First-principles data

| Compound | Symmetry | Case | Theory | V/N [Å³/atom] |
|---|---|---|---|---|
| TaRu5Si4 | P4/mmm, #123 | under biaxial strain of +1.5% in the (110) plane | DFT-LDA | 13.0 |
| Cs2NpO4 | I4/mmm, #139 | - | r²SCAN | 20.4 |